According to r²SCAN+rVV10, hydrogen chloride (P6$_{3}$/mcm, no. 193) has a formation energy per atom of -0.61 eV atom⁻¹.